Calculated properties

| Compound | Space group | Case | Theory | Result | lab value |
|---|---|---|---|---|---|
| CoTeI | Pmmn | at 1 GPa | PBEsol+DMFT | electronic heat capacity coefficient γ 3.783 mJ/(mol K²) | - |
| ZnAl2Se3S | P1 | - | DFT-r2SCAN | vibrational entropy (50 K) 23.8 J/(mol K); vibrational entropy (100 K) 70.7 J/(mol K); vibrational entropy (200 K) 152.6 J/(mol K); vibrational entropy (298 K) 212.1 J/(mol K); vibrational entropy (600 K) 326.9 J/(mol K); vibrational entropy (1000 K) 414.4 J/(mol K) | - |
| Sc2CoCuSn2 | P3m1 | - | r²SCAN, harmonic | vibrational entropy at 298 K by r2SCAN 203.4 J/(mol K); highest phonon at Γ without the LO shift by r2SCAN 231 cm⁻¹; most imaginary phonon (negative, or 0 if there is none) by r2SCAN 0 cm⁻¹; lowest optical phonon at Γ (negative if imaginary) by r2SCAN 101 cm⁻¹; mean phonon frequency by r2SCAN 159 cm⁻¹; zero-point energy by r2SCAN 29.6 meV per atom | - |
| TiTa2B2 | P4/mbm | - | r²SCAN+DMFT at 600 K with a fixed double counting | magnetic ions' share of the states at the poorer edge of the gap by DMFT, taken as 0 if there is no gap or a wide band sets it 0.00 %; electronic heat capacity coefficient by DMFT 7.65 mJ/(mol K²) | - |
| Si3CoPt4 | C2/m | - | PBEsol+DMFT | electronic heat capacity coefficient γ 12.200 mJ/(mol K²) | - |
| V6CoAs | Pm-3 | - | DFT-r2SCAN | energy above hull 62 meV/atom; cohesive energy 4.73 eV/atom; states at Fermi level 1.14 per eV per atom; unenhanced Sommerfeld coefficient 21.52 mJ/(mol K²); density 7.14 g/cm³ | - |
| BaAgCuCl5 | C2/c | - | r²SCAN+U+rVV10 | energy above hull 64 meV/atom; states at Fermi level 0.26 per eV per atom; unenhanced Sommerfeld coefficient 4.80 mJ/(mol K²); density 3.91 g/cm³ | - |
| CaPd2CuAs | P4/nmm | - | DFT-r2SCAN | energy above hull 34 meV/atom; cohesive energy 4.08 eV/atom; states at Fermi level 0.30 per eV per atom; unenhanced Sommerfeld coefficient 3.55 mJ/(mol K²); density 7.29 g/cm³ | - |
| La12Co6Bi | Im-3 | - | DFT-r2SCAN | energy above hull 64 meV/atom; cohesive energy 4.23 eV/atom; states at Fermi level 0.63 per eV per atom; unenhanced Sommerfeld coefficient 28.1 mJ/(mol K²); density 6.91 g/cm³; formation energy with spin-orbit coupling -0.134 eV/atom | - |
| DyFe3B2 | P6/mmm | - | PBEsol+DMFT | electronic heat capacity coefficient γ 28.164 mJ/(mol K²) | - |
| Er4YAl15 | R-3m | - | DFT-r2SCAN | energy above hull 3 meV/atom; states at Fermi level 0.28 per eV per atom; unenhanced Sommerfeld coefficient 13.0 mJ/(mol K²); density 5.13 g/cm³ | - |
| LaIr2SnSb | P4/nmm | - | DFT-r2SCAN | energy above hull 27 meV/atom; cohesive energy 5.51 eV/atom; states at Fermi level 0.38 per eV per atom; unenhanced Sommerfeld coefficient 4.45 mJ/(mol K²); density 11.54 g/cm³; formation energy with spin-orbit coupling -0.694 eV/atom | - |
| Y4SnC2Bi | P-6m2 | - | DFT-r2SCAN | energy above hull 95 meV/atom; cohesive energy 5.36 eV/atom; states at Fermi level 0.38 per eV per atom; unenhanced Sommerfeld coefficient 7.12 mJ/(mol K²); density 6.48 g/cm³; formation energy with spin-orbit coupling -0.697 eV/atom | - |
| Mg2WPd9 | P4/mmm | - | DFT-r2SCAN | energy above hull 14 meV/atom; cohesive energy 4.37 eV/atom; states at Fermi level 0.50 per eV per atom; unenhanced Sommerfeld coefficient 14.3 mJ/(mol K²); density 10.91 g/cm³; formation energy with spin-orbit coupling -0.340 eV/atom | - |
| Ir2CuAl8 | Immm | - | DFT-r2SCAN | energy above hull 93 meV/atom; cohesive energy 4.77 eV/atom; states at Fermi level 0.18 per eV per atom; unenhanced Sommerfeld coefficient 4.6 mJ/(mol K²); density 6.71 g/cm³; formation energy with spin-orbit coupling -0.498 eV/atom | - |
| TiNi2As2 | P-3m1 | - | PBEsol+DMFT | electronic heat capacity coefficient γ 11.235 mJ/(mol K²) | - |
| MnP-type NiSi | - | - | r²SCAN, harmonic | ratio of the lowest phonon gap's upper edge to its lower (1 if there is no gap) by r2SCAN 1; zero-point energy by r2SCAN 49.0 meV per atom; vibrational entropy at 298 K by r2SCAN 45.0 J/(mol K) | standard entropy 44.4 J/(mol K) (298 K) |
| Rb4AuO | Cmcm | - | r²SCAN+rVV10 | energy above hull 18 meV/atom; cohesive energy 2.30 eV/atom; states at Fermi level 0.20 per eV per atom; unenhanced Sommerfeld coefficient 2.82 mJ/(mol K²); density 3.77 g/cm³; formation energy with spin-orbit coupling -0.618 eV/atom | - |
| TiTaMoMn | P4mm | - | DFT-r2SCAN | energy above hull 76 meV/atom; cohesive energy 5.46 eV/atom; states at Fermi level 1.02 per eV per atom; unenhanced Sommerfeld coefficient 9.60 mJ/(mol K²); density 9.96 g/cm³; formation energy with spin-orbit coupling -0.089 eV/atom | - |
| CuGa5 | P21/m | - | DFT-r2SCAN | energy above hull 71 meV/atom; cohesive energy 2.99 eV/atom; states at Fermi level 0.30 per eV per atom; unenhanced Sommerfeld coefficient 4.26 mJ/(mol K²); density 6.57 g/cm³ | - |
| Mg16HfAl12 | R3m | - | DFT-r2SCAN | energy above hull 39 meV/atom; cohesive energy 2.69 eV/atom; states at Fermi level 0.37 per eV per atom; unenhanced Sommerfeld coefficient 24.9 mJ/(mol K²); density 2.62 g/cm³; formation energy with spin-orbit coupling -0.036 eV/atom | - |
| BaVO2(AsO4) | P21/c | - | DFT-r2SCAN | vibrational entropy (50 K) 18.9 J/(mol K); vibrational entropy (100 K) 56.7 J/(mol K); vibrational entropy (200 K) 129.6 J/(mol K); vibrational entropy (298 K) 189.9 J/(mol K); vibrational entropy (600 K) 320.4 J/(mol K); vibrational entropy (1000 K) 427.5 J/(mol K) | - |
| Ca11MgSb9 | Iba2 | - | r²SCAN+rVV10 | energy above hull 0.0 meV/atom; cohesive energy 3.62 eV/atom; states at Fermi level 0.21 per eV per atom; unenhanced Sommerfeld coefficient 10.3 mJ/(mol K²); density 4.21 g/cm³; formation energy with spin-orbit coupling -1.174 eV/atom | - |
| NiGeF6 | P-31c | - | r²SCAN+U | vibrational entropy (50 K) 8.0 J/(mol K); vibrational entropy (100 K) 36.0 J/(mol K); vibrational entropy (200 K) 102.4 J/(mol K); vibrational entropy (298 K) 160.0 J/(mol K); vibrational entropy (600 K) 282.4 J/(mol K); vibrational entropy (1000 K) 380.0 J/(mol K) | - |
| pyrite-type GeN2 | - | - | DFT-PBEsol | lowest optical phonon at the zone centre (negative if imaginary) 215.9 cm⁻¹; mean linear thermal expansion coefficient at 300 K 5.070 10⁻⁶/K; mean Grüneisen parameter at 300 K 1.332; heat capacity at constant pressure at 300 K 45.93 J/(mol K); entropy at 298.15 K 33.48 J/(mol K) | - |
| Rh2AgZn3 | Cmmm | - | DFT-r2SCAN | energy above hull 0.0 meV/atom; cohesive energy 3.40 eV/atom; states at Fermi level 0.14 per eV per atom; unenhanced Sommerfeld coefficient 1.98 mJ/(mol K²); density 10.16 g/cm³ | - |
| La2CuAu3 | Pmm2 | - | DFT-r2SCAN | energy above hull 0.0 meV/atom; cohesive energy 4.42 eV/atom; states at Fermi level 0.65 per eV per atom; unenhanced Sommerfeld coefficient 9.18 mJ/(mol K²); density 10.95 g/cm³; formation energy with spin-orbit coupling -0.767 eV/atom | - |
| SeO2 | P212121 | - | a learned potential, harmonic, on a structure that the potential relaxed and DFT didn't | ratio of the lowest phonon gap's upper edge to its lower (1 if there is no gap) by a learned potential 1.1; zero-point energy by a learned potential 69.1 meV per atom; vibrational entropy at 298 K by a learned potential 67.5 J/(mol K) | SeO2 (tetragonal, P42/mbc): standard entropy 66.7 J/(mol K) (298 K) |
| Nb2WAu | Cmmm | - | DFT-r2SCAN | energy above hull 54 meV/atom; cohesive energy 6.15 eV/atom; states at Fermi level 0.59 per eV per atom; unenhanced Sommerfeld coefficient 5.60 mJ/(mol K²); density 13.75 g/cm³; formation energy with spin-orbit coupling -0.103 eV/atom | - |
| CoPdIrO6 | P-31c | - | r²SCAN+U | energy above hull 84 meV/atom; states at Fermi level 0.09 per eV per atom; unenhanced Sommerfeld coefficient 1.89 mJ/(mol K²); density 7.79 g/cm³; formation energy with spin-orbit coupling -0.816 eV/atom | - |
| NbH | R-3m | - | a learned potential, harmonic, on a structure that the potential relaxed and DFT didn't | ratio of the lowest phonon gap's upper edge to its lower (1 if there is no gap) by a learned potential 4.71; zero-point energy by a learned potential 133.8 meV per atom; vibrational entropy at 298 K by a learned potential 34.8 J/(mol K) | - |
| Sb3Se4 | C2/m | - | r²SCAN+rVV10 | energy above hull 95 meV/atom; cohesive energy 2.92 eV/atom; states at Fermi level 0.19 per eV per atom; unenhanced Sommerfeld coefficient 3.15 mJ/(mol K²); density 5.85 g/cm³; formation energy with spin-orbit coupling -0.176 eV/atom | - |